Calculated properties

Formula	Space group	Theory	Remark	Result	expt.
Ba4Ag2O7	P21/c	Boltzmann equation in r²SCAN+U	-	share of the lattice thermal conductivity that is tunnelling between modes at 300 K by the Boltzmann equation in r2SCAN+U 19.74 %; ratio of the best direction's lattice thermal conductivity to the worst's at 300 K by the Boltzmann equation in r2SCAN+U 1.35; lattice thermal conductivity in its worst direction at 300 K by the Boltzmann equation in r2SCAN+U 1.51 W/(m K); mean width of the phonons, as a share of their frequency, in r2SCAN+U at 300 K 6.4 %; mean lattice thermal conductivity in r2SCAN+U at 300 K 1.70 W/(m K)	-
monoclinic tungsten trioxide	#14	rVV10	it relaxed far from the starting structure	formation energy -2.33 eV/atom	formation enthalpy -194 kcal/mol (298 K)